Simulation summary

| formula | space group | functional | remark | result |
|---|---|---|---|---|
| Li2Sr3Al2ON4 | P21/c | r2SCAN meta-GGA | - | conventional cell volume (48 atoms) 648.5 Å³ |
| Cu4O3 | I41/amd | r2SCAN meta-GGA | - | conventional cell volume 333.5 Å³; number of atoms in the cell 28 |
| Nb4Mo2Si3Ge | Imma | r2SCAN meta-GGA | - | conventional cell volume 621.7 Å³; number of formula units Z 4 |
| SnZnS2 | P63mc | rev-vdW-DF2 | - | conventional cell volume (8 atoms) 200.6 Å³; volume per atom 25.07 Å³ |
| MnFeNi2 | C2/m | GGA-PBE | not the ground state | conventional cell volume 90.06 Å³; number of atoms in the cell 8 |
| Ca3HfSnO7 | I4mm | MACE-MPA-0 (machine-learned potential) | - | conventional cell volume 335.8 Å³; number of formula units Z 2 |
| kesterite Cu2ZnSiS4 | I-4 | GGA-PBEsol | - | conventional cell volume 280.8 Å³; number of formula units Z 2 |
| ordered ZnS0.2Se0.4Te0.4 | R3m | GGA-PBE | - | conventional cell volume (hexagonal axes) 756.6 Å³; number of atoms in the cell 30; volume per atom 25.22 Å³ |
| Ca2Pt2In | C2/c | r2SCAN meta-GGA | - | conventional cell volume (Z = 4) 452.5 Å³ |
| ScIn2AlN4 | I-4 | r2SCAN meta-GGA | - | conventional cell volume (16 atoms) 221.9 Å³ |
| Rh | Fm-3m | GGA-PBEsol | - | conventional cell volume 54.14 Å³; number of atoms in the cell 4 |
| ZrTiMo2Si4 | Pmm2 | GGA-PBE | - | conventional cell volume 126.9 Å³; number of formula units Z 1 |
| SrIn2H2 | P-3m1 | optB88-vdW | - | conventional cell volume 98.62 Å³; number of atoms in the cell 5; volume per atom 19.72 Å³ |
| Pt4NiPd3Si4 | I-42m | HSE12 | - | conventional cell volume 333.6 Å³; number of atoms in the cell 24 |
| K9Hg5TlTe5 | I-4 | r2SCAN meta-GGA | - | conventional cell volume (Z = 2) 1415 Å³ |
| Na(PF6)Ar | F-43m | GGA-PBE | - | conventional cell volume (36 atoms) 614.9 Å³ |
| Mg2In2Se4S | P-3m1 | HSE06+D3 | - | conventional cell volume (9 atoms) 214.0 Å³ |
| Ca6IrPt | P-31c | r2SCAN meta-GGA | - | conventional cell volume 544.3 Å³; number of atoms in the cell 16 |
| Li3CeBi2 | P-3m1 | PET-OMat-S (machine-learned potential) | - | conventional cell volume (Z = 1) 145.2 Å³ |
| rutile TiO2 | - | HSE06 hybrid DFT | - | conventional cell volume 61.91 Å³; number of formula units Z 2 |
| C6Cl4S4 | P21/c | r²SCAN+rVV10 | - | conventional cell volume 549.6 Å³; number of atoms in the cell 28; volume per atom 19.63 Å³ |
| AgBi2GaO5 | P-1 | r²SCAN+rVV10 | - | conventional cell volume (Z = 4) 562.0 Å³ |
| HfZr2Zn3 | P4/mmm | HISS | - | conventional cell volume (6 atoms) 109.3 Å³; volume per atom 18.22 Å³ |
| Li2ZrF6 | P-31m | r2SCAN meta-GGA | - | conventional cell volume 98.54 Å³; number of atoms in the cell 9 |